crystal, symmetry, theory, result
intermetallic PtAg₃, Pm3̄m, HSE06, unit cell volume (4 atoms) 67.38 Å³
In₃AsS₃, Cm, HSE06, unit cell volume 397.2 Å³; number of formula units Z 2; volume per atom 28.37 Å³
SnZn5S2Se4, C2/m, r²SCAN, unit cell volume (Z = 2) 499.2 Å³; volume per atom 20.80 Å³
ZnS (zinc sulfide), P3m1, PBEsol, unit cell volume (20 atoms) 384.3 Å³
Y5O, R-3m, optPBE-vdW, unit cell volume (hexagonal axes) 475.1 Å³; number of atoms in the cell 18
Al₄As₃Sb, Amm2, r²SCAN, unit cell volume 391.3 Å³; number of formula units Z 2
V₂AlC MAX phase, P6₃/mmc, revPBE+D3, unit cell volume (8 atoms) 90.72 Å³
AmCrB4, Cmmm, r²SCAN, unit cell volume (24 atoms) 243.1 Å³
ZrTa2C3, P-3m1, PBE, unit cell volume 70.47 Å³; number of atoms in the cell 6
orthorhombic SnSe, Pnma, vdW-DF3-opt2, unit cell volume (Z = 4) 214.2 Å³; volume per atom 26.77 Å³
intermetallic Ca₃Hg₂, P4/mbm, PET-OMAD-S (machine-learned potential), unit cell volume (10 atoms) 290.8 Å³
intermetallic Nb₂Ni₃Ag, R3̄m, PBE, "unit cell volume (hexagonal axes, Z = 3) 256.9 Å³"
Ni₁₇Ga₆O₂₆ (nickel gallium oxide), P1, r2SCAN+U, unit cell volume (Z = 1) 468.9 Å³
AlB2-type MgB2, P6/mmm, PBEsol, unit cell volume 28.43 Å³; number of formula units Z 1; volume per atom 9.476 Å³
MoGeSi, I4mm, PBE, unit cell volume 86.78 Å³; number of formula units Z 2
tiemannite (HgSe), -, r²SCAN, unit cell volume (Z = 4) 236.4 Å³